First-principles data

According to r2SCAN+rVV10, a-ZrO2-PbO-TiO2 (molar ratio 50:25:25) (remark: a learned potential made the glass) has an isochoric specific heat capacity from harmonic phonons at 500 K of 0.450 J/g·K and an isochoric specific heat capacity from harmonic phonons at 600 K of 0.464 J/g·K. At the r2SCAN+rVV10 level, a-Zr0.55Si0.37La0.08O1.4N0.37 (remark: a learned potential made the glass) shows an isochoric specific heat capacity from harmonic phonons at 100 K of 0.182 J/g·K, an isochoric specific heat capacity from harmonic phonons at 150 K of 0.286 J/g·K, an isochoric specific heat capacity from harmonic phonons at 200 K of 0.369 J/g·K, an isochoric specific heat capacity from harmonic phonons at 250 K of 0.434 J/g·K, an isochoric specific heat capacity from harmonic phonons at 300 K of 0.484 J/g·K and an isochoric specific heat capacity from harmonic phonons at 400 K of 0.553 J/g·K. At the r2SCAN+rVV10 level, a-B2O3-SiO2 (molar ratio 38.9:61.1) (remark: a learned potential made the glass) shows an isochoric specific heat capacity from harmonic phonons at 100 K of 0.305 J/g·K, an isochoric specific heat capacity from harmonic phonons at 150 K of 0.455 J/g·K, an isochoric specific heat capacity from harmonic phonons at 200 K of 0.587 J/g·K, an isochoric specific heat capacity from harmonic phonons at 250 K of 0.703 J/g·K, an isochoric specific heat capacity from harmonic phonons at 300 K of 0.805 J/g·K and an isochoric specific heat capacity from harmonic phonons at 400 K of 0.968 J/g·K. According to r²SCAN, Fe52Co30Hf18 amorphous alloy (remark: a learned potential made the glass) has an isochoric specific heat capacity from harmonic phonons at 100 K of 0.188 J/g·K, an isochoric specific heat capacity from harmonic phonons at 150 K of 0.244 J/g·K, an isochoric specific heat capacity from harmonic phonons at 200 K of 0.271 J/g·K, an isochoric specific heat capacity from harmonic phonons at 250 K of 0.286 J/g·K, an isochoric specific heat capacity from harmonic phonons at 300 K of 0.295 J/g·K and an isochoric specific heat capacity from harmonic phonons at 400 K of 0.304 J/g·K. At the r2SCAN+rVV10 level, amorphous In66Mg29Ge5 oxide (remark: a learned potential made the glass) shows an isochoric specific heat capacity from harmonic phonons at 100 K of 0.179 J/g·K, an isochoric specific heat capacity from harmonic phonons at 150 K of 0.270 J/g·K, an isochoric specific heat capacity from harmonic phonons at 200 K of 0.340 J/g·K, an isochoric specific heat capacity from harmonic phonons at 250 K of 0.390 J/g·K, an isochoric specific heat capacity from harmonic phonons at 300 K of 0.426 J/g·K and an isochoric specific heat capacity from harmonic phonons at 400 K of 0.471 J/g·K. At the r²SCAN level, amorphous Ni44Ti27Al19P10 (remark: a learned potential made the glass; some cells are partly ordered) shows an isochoric specific heat capacity from harmonic phonons at 100 K of 0.262 J/g·K, an isochoric specific heat capacity from harmonic phonons at 150 K of 0.365 J/g·K, an isochoric specific heat capacity from harmonic phonons at 200 K of 0.423 J/g·K, an isochoric specific heat capacity from harmonic phonons at 250 K of 0.456 J/g·K, an isochoric specific heat capacity from harmonic phonons at 300 K of 0.477 J/g·K and an isochoric specific heat capacity from harmonic phonons at 400 K of 0.499 J/g·K. According to r2SCAN+rVV10, a-Si0.6C0.1N0.11H0.19 (density 2.290 g/cm³) (remark: a learned potential made the glass; the alloy has partly unmixed) has an isochoric specific heat capacity from harmonic phonons at 500 K of 0.987 J/g·K and an isochoric specific heat capacity from harmonic phonons at 600 K of 1.04 J/g·K. At the r²SCAN level, Co62B28Si10 amorphous alloy (remark: a learned potential made the glass) shows an isochoric specific heat capacity from harmonic phonons at 500 K of 0.544 J/g·K and an isochoric specific heat capacity from harmonic phonons at 600 K of 0.557 J/g·K. At the r2SCAN+rVV10 level, a-GeO2-Nb2O5-Bi2O3 (molar ratio 85.7:10.3:4) (remark: a learned potential made the glass; the cells have voids) shows an isochoric specific heat capacity from harmonic phonons at 100 K of 0.205 J/g·K, an isochoric specific heat capacity from harmonic phonons at 150 K of 0.294 J/g·K, an isochoric specific heat capacity from harmonic phonons at 200 K of 0.363 J/g·K, an isochoric specific heat capacity from harmonic phonons at 250 K of 0.417 J/g·K, an isochoric specific heat capacity from harmonic phonons at 300 K of 0.460 J/g·K and an isochoric specific heat capacity from harmonic phonons at 400 K of 0.519 J/g·K. According to r2SCAN+rVV10, amorphous In38Al23Si20Sn19 oxide (remark: a learned potential made the glass) has an isochoric specific heat capacity from harmonic phonons at 500 K of 0.550 J/g·K and an isochoric specific heat capacity from harmonic phonons at 600 K of 0.573 J/g·K.